With MS-PBEl, we obtain for the barium iron rhodium phosphide BaFeRhP2 [I-4m2] a unit-cell volume of 189.2 Å³, a number of formula units Z of 2 and a volume per atom of 18.92 Å³.

Calculations on Sr5Mn2SbO10 [I4/mmm] with PBE+U yield a cell volume V of 522.4 Å³ and a number of atoms in the cell of 36.

With MEAM (force field), we obtain for intermetallic MnFe2Co2 [Fmm2] a conventional cell volume (Z = 4) of 230.7 Å³.

Calculations on AgSbO3 [Fd-3m] with PET-MAD-S 1.6+D3(BJ) (machine-learned potential) yield a unit cell volume of 1084 Å³, a number of atoms in the cell of 80 and a volume per atom of 13.55 Å³.

With r2SCAN, we obtain for LaRhIrP2 [P4/nmm] a volume of the unit cell (Z = 2) of 170.8 Å³.

With r²SCAN+rVV10, we obtain for the strontium nickel gallium silicide Sr16NiGa4Si27 [P-6m2] a cell volume V of 1084 Å³, a number of formula units Z of 1 and a volume per atom of 22.58 Å³.

Calculations on the potassium lanthanum silicide KLaSi4 [Pmmm] with PET-MAD-S 1.6 (machine-learned potential) yield a volume of the conventional unit cell of 157.8 Å³ and a number of formula units Z of 1.

Calculations on In2GaAl3SbAs5 [Cm] with PBEsol yield a unit cell volume of 612.3 Å³, a number of formula units Z of 2 and a volume per atom of 25.51 Å³.